Calculated properties

When F₄KRb₂Tl (P2/m) is calculated with DFT-HSE06, the computed band gap is 5.22 eV.

We ran LC-ωPBE+SOC on Ba₂Lu₂O₅ (P4/mmm) and found that its computed band gap is 8.60 eV.

When Ac₂BeO₄ (P2₁/c) is calculated with DFT-HSE06, the computed band gap is 5.48 eV.

We ran DFT-HSE06 on a randomly substituted solid solution of Be₀.₉₃₃V₀.₀₆₇Se (F4̄3m) and found that its computed band gap is 1.81 eV.

When NaSrAmWO6 (Cm) is calculated with DFT-HSE06, the computed band gap is 3.05 eV.

When a randomly substituted solid solution of Sc₀.₇₅₄Y₀.₂₄₆N (Fm3̄m) is calculated with DFT-HSE06, the computed band gap is 0.99 eV.

We ran DFT-HSE06 on RuAsTe (P21/c) (+5.4% shear strain between [100] and [010]) and found that its computed band gap is 1.62 eV.

We ran DFT (LDA) on Ca₃Cu₂P₄Zn₂ (P3̄m1) and found that its computed band gap is 0.00 eV.

When IrPtNi3Al5 (P4mm) is calculated with HSEsol, the computed band gap is 0.00 eV.

We ran WC on Ag2HgSiS3Se (Cm) and found that its computed band gap is 0.47 eV.

When SeZn (P3m1) (at the lattice parameters of ZnS) is calculated with DFT-HSE06, the computed band gap is 3.05 eV. When unstrained SeZn (F-43m) is measured, the band gap is 2.58 eV (298 K).

When Ag2GeSeS2 (Cmc21) is calculated with DFT-HSE06, the computed band gap is 1.48 eV.

We ran DFT (LDA) on Ag₄AuHf (F4̄3m) (at the lattice parameters of HfAuCu₄) and found that its computed band gap is 0.00 eV.

When Cd₂GeSe₄ (Ama2) is calculated with DFT-r2SCAN, the computed band gap is 0.00 eV.

When Rb3P6N11 (P4132) is calculated with DFT-HSE06, the computed band gap is 5.32 eV.

When BrCs₅F₃H (Cm) is calculated with DFT-HSE06, the computed band gap is 4.44 eV.